First-principles data

* Mg2Au2SbAs (Pm), 121Sb Mössbauer spectrum: r2SCAN site-averaged isomer shift δ$_{IS}$ (rel. to InSb) 0.55 mm/s
* Zr$_2$Ti$_4$C$_3$Sb$_3$ (C2/c), 121Sb Mössbauer spectrum: r2SCAN site-averaged isomer shift δ$_{IS}$ (rel. to InSb) 0.00 mm/s
* Sr$_2$Ag$_4$SnSb$_3$ (P$\bar{4}$m2), 121Sb Mössbauer spectrum: r²SCAN+rVV10 site-averaged isomer shift δ$_{IS}$ (rel. to InSb) 0.58 mm/s
* Sr$_4$La$_2$Sb$_3$O$_2$ (I4/mmm), 121Sb Mössbauer spectrum: r²SCAN+rVV10 site-averaged isomer shift δ$_{IS}$ (rel. to InSb) 1.61 mm/s